Calculated properties

HSE06 with spin-orbit coupling, on the junction's k-mesh run on ZnInGaAsPS (Cm), donors: 5, acceptors: 5, bias: 0.3 finished: calculated SOC-included band gap of the junction's host crystal = 1.54 eV
HSE06 with spin-orbit coupling, on the junction's k-mesh run on Ag3Mg2SbO6 (R-3c) finished: calculated SOC-included band gap of the junction's host crystal = 2.35 eV